First-principles data

L12 FePd3 was studied in DFT-PBEsol, where its unit-cell volume equals 55.94 Å³ and its number of formula units Z equals 1.